Calculated properties

When Sr6AmO8 (Fm-3m) is calculated with DFT (r2SCAN), the magnetisation is 0.22 T.